Calculated properties

Calculations on ZrTi7Au2Ag2 (space group I4mm) (+1.5% biaxial strain in the (001) plane) with PBEsol+DMFT yield an electronic specific heat coefficient of 14.40 mJ/(mol K²).
With PBEsol+DMFT, we obtain for Pt8Ni2ZnHg (space group I4/mmm, No. 139) an electronic specific heat coefficient of 65.62 mJ/(mol K²).
Calculations on TiReFe4 (space group F-43m) with PBEsol+DMFT yield an electronic specific heat coefficient of 71.64 mJ/(mol K²).
Calculations on epsilon-dititanium nitride (Ti2N) (space group P4_2/mnm, No. 136) with PBEsol+DMFT yield an electronic specific heat coefficient of 4.386 mJ/(mol K²).
With PBEsol+DMFT, we obtain for Ti3Ni13 (space group P-6m2, No. 187) an electronic specific heat coefficient of 74.96 mJ/(mol K²).
With PBEsol+DMFT, we obtain for a (10-10)-oriented NbCrP surface (space group P-62m, No. 189) (22.1 Å thin film) an electronic specific heat coefficient of 10.905 mJ/(mol K²).
With PBEsol+DMFT, we obtain for Mo3Al4 (space group I4/mmm, No. 139) (in the unit cell of Fe3Al4) an electronic specific heat coefficient of 12.691 mJ/(mol K²).
Calculations on Pb2HfNbO6 (space group P4/mmm) (P4/mmm order with 67% unlike pairs) with PBEsol+DMFT yield an electronic specific heat coefficient of 19.17 mJ/(mol K²).
With PBEsol+DMFT, we obtain for LuTi3N4 (space group P6_3/mmc, No. 194) an electronic specific heat coefficient of 8.672 mJ/(mol K²).
Calculations on TiNb2Co (space group Imm2, No. 44) with PBEsol+DMFT yield an electronic specific heat coefficient of 19.236 mJ/(mol K²).
Calculations on V2CSb (space group P63/mmc) (+1.5% biaxial strain in the (0001) plane) with PBEsol+DMFT yield an electronic specific heat coefficient of 13.072 mJ/(mol K²).
With PBEsol+DMFT, we obtain for Rh4GaAl3 (space group P4/mmm, No. 123) an electronic specific heat coefficient of 5.760 mJ/(mol K²).
Calculations on CaNiPt2Al2 (space group Cmmm) with PBEsol+DMFT yield an electronic specific heat coefficient of 5.010 mJ/(mol K²).
Calculations on RuCo2CuAl4 (space group I4/mmm, No. 139) with PBEsol+DMFT yield an electronic specific heat coefficient of 8.200 mJ/(mol K²).
Calculations on CoSi2 (space group I4/mcm) with PBEsol+DMFT yield an electronic specific heat coefficient of 2.934 mJ/(mol K²). In the lab, CoSi2 (Fm-3m) shows a Sommerfeld coefficient of 3.69 mJ/(mol K²) (low-temperature specific heat).
With PBEsol+DMFT, we obtain for WCr3P6Sb2 (space group Cm, No. 8) an electronic specific heat coefficient of 11.80 mJ/(mol K²).
Calculations on NbVAu2 (space group P4/mmm, No. 123) (+0.75% isotropic strain within the (110) plane) with PBEsol+DMFT yield an electronic specific heat coefficient of 17.020 mJ/(mol K²).
Calculations on NbPdAu7 (space group Imm2, No. 44) with PBEsol+DMFT yield an electronic specific heat coefficient of 22.788 mJ/(mol K²).
With PBEsol+DMFT, we obtain for Co3PdNi4 (space group C2/m, No. 12) (+1% isotropic strain within the (100) plane) an electronic specific heat coefficient of 194.80 mJ/(mol K²).
With PBEsol+DMFT, we obtain for Ba2Cu3S5 (space group Cmmm, No. 65) an electronic specific heat coefficient of 10.24 mJ/(mol K²).
With PBEsol+DMFT, we obtain for FeAl (iron monoaluminide) (space group Imma, No. 74) (+1% isotropic strain within the (001) plane) an electronic specific heat coefficient of 28.78 mJ/(mol K²).
With PBEsol+DMFT, we obtain for V5Cu (space group Cmmm, No. 65) an electronic specific heat coefficient of 19.806 mJ/(mol K²).
Calculations on TiRuPtAl (space group I-4m2, No. 119) with PBEsol+DMFT yield an electronic specific heat coefficient of 2.708 mJ/(mol K²).
With PBEsol+DMFT, we obtain for SmCo3B2 (space group P6/mmm, No. 191) (-3.6% [0001] uniaxial strain) an electronic specific heat coefficient of 12.600 mJ/(mol K²).